Q: What does r²SCAN give for GdPaO4 [Pmmn]?
A: The largest atomic moment is 6.88 μB, the magnetisation is 0.00 T and the lead of parallel spins over the best other order is -2 meV per magnetic atom.

Task: estimate the PBEsol result for InGe₂ [C2/m, No. 12].
Answer: formation energy 0.18 eV per atom

Task: estimate the PBEsol result for K₅AuAs₂ [R-3m, No. 166].
Answer: elastic constant C33 50.71 GPa, elastic constant C44 4.01 GPa, Poisson's ratio (Hill average) 0.321, longitudinal speed of sound in a polycrystal 2.929 km/s, transverse speed of sound in a polycrystal 1.504 km/s and elastic Debye temperature 159.1 K

Q: What does r²SCAN+rVV10 with HSE06 band edges give for the La_Ba defect in Ba₂BiInSe₅ [Cmc2₁, No. 36] (Wyckoff position 4a (0, 0.11, 0))?
A: The transition level above valence band (+1/0) is 1.77 eV and the transition level below conduction band (+1/0) is 0.01 eV.